Calculated properties

r²SCAN+rVV10 run on MgGaAlTe3Se [P1], at 300 K finished: median mean free path of heat-carrying phonons = 91 nm, median velocity of the phonons responsible for heat conduction = 1.9 km/s, median τ_ph (heat carriers) = 43 ps
r²SCAN run on thiospinel ZnCr2S4, at 600 K finished: median mean free path of heat-carrying phonons = 91 nm, median velocity of the phonons responsible for heat conduction = 3.3 km/s, median τ_ph (heat carriers) = 21 ps
r²SCAN run on PtTiO4 [I41md], at 300 K finished: median mean free path of heat-carrying phonons = 57 nm, median velocity of the phonons responsible for heat conduction = 3.4 km/s, median τ_ph (heat carriers) = 15 ps
r²SCAN run on SrZnOSe [P63mc], at 300 K finished: median mean free path of heat-carrying phonons = 18 nm, median velocity of the phonons responsible for heat conduction = 2.1 km/s, median τ_ph (heat carriers) = 8.8 ps
r²SCAN run on BaCuInF7 [C2/c], at 300 K finished: median mean free path of heat-carrying phonons = 11 nm, median velocity of the phonons responsible for heat conduction = 2.0 km/s, median τ_ph (heat carriers) = 5.6 ps
r²SCAN run on ZnInGaSe2S2 [C2], at 300 K finished: median mean free path of heat-carrying phonons = 120 nm, median velocity of the phonons responsible for heat conduction = 2.2 km/s, median τ_ph (heat carriers) = 46 ps
r²SCAN run on PbB4O7 [Pmn21], at 600 K finished: median mean free path of heat-carrying phonons = 3.7 nm, median velocity of the phonons responsible for heat conduction = 2.8 km/s, median τ_ph (heat carriers) = 1.1 ps
r²SCAN+rVV10 run on MnSbSe2I [C2/m], at 300 K finished: median mean free path of heat-carrying phonons = 10 nm, median velocity of the phonons responsible for heat conduction = 1.6 km/s, median τ_ph (heat carriers) = 6.5 ps
r²SCAN+rVV10 run on AlSe [P63mc], at 300 K finished: median mean free path of heat-carrying phonons = 100 nm, median velocity of the phonons responsible for heat conduction = 2.5 km/s, median τ_ph (heat carriers) = 38 ps
r²SCAN run on TaPtGa [F-43m], at 600 K finished: median mean free path of heat-carrying phonons = 39 nm, median velocity of the phonons responsible for heat conduction = 2.2 km/s, median τ_ph (heat carriers) = 14 ps
r²SCAN run on Sr2CoN2 [I4/mmm], at 600 K finished: median mean free path of heat-carrying phonons = 10 nm, median velocity of the phonons responsible for heat conduction = 2.6 km/s, median τ_ph (heat carriers) = 4.1 ps
r²SCAN+U run on Sr3Mn2FeO9 [P-3m1], at 600 K finished: median mean free path of heat-carrying phonons = 6.7 nm, median velocity of the phonons responsible for heat conduction = 3.5 km/s, median τ_ph (heat carriers) = 2.2 ps
r²SCAN run on TaN [I41md], at 300 K finished: median mean free path of heat-carrying phonons = 760 nm, median velocity of the phonons responsible for heat conduction = 2.5 km/s, median τ_ph (heat carriers) = 190 ps
r²SCAN+rVV10 run on MnPS4 [C2/m], at 600 K finished: median mean free path of heat-carrying phonons = 22 nm, median velocity of the phonons responsible for heat conduction = 3.9 km/s, median τ_ph (heat carriers) = 4.8 ps
r²SCAN run on Ca11(CN2)2N6 [P42/mnm], at 300 K finished: median mean free path of heat-carrying phonons = 3.5 nm, median velocity of the phonons responsible for heat conduction = 2.6 km/s
r²SCAN run on BaCa2Y6O12 [P-6], at 300 K finished: median mean free path of heat-carrying phonons = 14 nm, median velocity of the phonons responsible for heat conduction = 2.9 km/s, median τ_ph (heat carriers) = 5.0 ps
r²SCAN run on Li4SrBi2 [R-3m], at 300 K finished: median mean free path of heat-carrying phonons = 33 nm, median velocity of the phonons responsible for heat conduction = 1.8 km/s, median τ_ph (heat carriers) = 18 ps
r²SCAN+rVV10 run on LaAs2 [P21/c], at 300 K finished: median mean free path of heat-carrying phonons = 38 nm, median velocity of the phonons responsible for heat conduction = 2.2 km/s, median τ_ph (heat carriers) = 15 ps
r²SCAN+U run on MgFe2PdO6 [R3], at 300 K finished: median mean free path of heat-carrying phonons = 68 nm, median velocity of the phonons responsible for heat conduction = 3.9 km/s, median τ_ph (heat carriers) = 16 ps
r²SCAN+rVV10 run on GeSi2Se6 [C2/c], at 600 K finished: median mean free path of heat-carrying phonons = 14 nm, median velocity of the phonons responsible for heat conduction = 1.8 km/s, median τ_ph (heat carriers) = 8.0 ps
r²SCAN run on Cr2VS4 [C2/m], at 600 K finished: median mean free path of heat-carrying phonons = 30 nm, median velocity of the phonons responsible for heat conduction = 3.5 km/s, median τ_ph (heat carriers) = 7.8 ps
r²SCAN run on FeSeS [Pmn21], at 600 K finished: median mean free path of heat-carrying phonons = 25 nm, median velocity of the phonons responsible for heat conduction = 3.6 km/s, median τ_ph (heat carriers) = 6.6 ps
r²SCAN run on La4FeOS6 [Cm], at 300 K finished: median mean free path of heat-carrying phonons = 16 nm, median velocity of the phonons responsible for heat conduction = 1.9 km/s, median τ_ph (heat carriers) = 8.5 ps
r²SCAN run on Mn2AlCr3Se8 [R-3m], at 300 K finished: median mean free path of heat-carrying phonons = 100 nm, median velocity of the phonons responsible for heat conduction = 2.4 km/s, median τ_ph (heat carriers) = 37 ps
r²SCAN run on KSmHP3O10 [P-1], at 300 K finished: median mean free path of heat-carrying phonons = 23 nm, median velocity of the phonons responsible for heat conduction = 2.5 km/s, median τ_ph (heat carriers) = 7.6 ps
r²SCAN run on monoclinic Gd2MoO6, at 300 K finished: median mean free path of heat-carrying phonons = 26 nm, median velocity of the phonons responsible for heat conduction = 2.5 km/s, median τ_ph (heat carriers) = 8.5 ps
r²SCAN run on Ru2Al3 [I4/mmm], at 600 K finished: median mean free path of heat-carrying phonons = 21 nm, median velocity of the phonons responsible for heat conduction = 3.7 km/s, median τ_ph (heat carriers) = 4.9 ps
r²SCAN run on BaZnAsF [P4/nmm], at 300 K finished: median mean free path of heat-carrying phonons = 24 nm, median velocity of the phonons responsible for heat conduction = 2.0 km/s, median τ_ph (heat carriers) = 10 ps
r²SCAN+U+rVV10 run on CdMn3Br8 [R-3m], at 300 K finished: median mean free path of heat-carrying phonons = 21 nm, median velocity of the phonons responsible for heat conduction = 1.8 km/s, median τ_ph (heat carriers) = 11 ps